Calculated properties

We ran r2SCAN on the XPS La 3d signal of CaLaPd intermetallic in I4mm (reference: fcc lanthanum, in space group 225) and found that its initial-state term of the binding energy shift ΔE<sub>B</sub> is 0.25 eV.

When the XPS V 2p signal of magnesium vanadium oxide MgVO<sub>3</sub> in Cmcm (reference: vanadium, in space group 229) is calculated with r2SCAN, the initial-state term of the binding energy shift ΔE<sub>B</sub> is 1.20 eV.